Computed values

[DFT-r2SCAN] BaAl4As2O12 (space group I4/m), at 300 K: lattice thermal conductivity = 12 W/mK, phonon thermal conductivity of the isotopically pure crystal = 12 W/mK, κ_lat (grain size 100 nm) = 7.5 W/mK, lattice heat diffusivity = 4.7 mm²/s, constant-volume heat capacity = 2.65 MJ/(m³ K), heat-capacity-weighted mean anharmonic linewidth relative to frequency (%) = 0.77
[DFT-r2SCAN] Rb4GeSiO6 (space group Cm): convex hull distance ΔE_hull = 16 meV/atom, E_coh = 4.56 eV/atom, crystal density = 3.96 g/cc